First-principles data

According to HSE06@PBE, Li₆SbAsO₈ (P2, #3) has a calculated smallest direct gap of 5.120 eV.

At the PBE0@PBE level, Hf₂PbBaO₆ (P4/mmm, #123) (-1% biaxial strain in the (001) plane) shows a calculated smallest direct gap of 5.647 eV.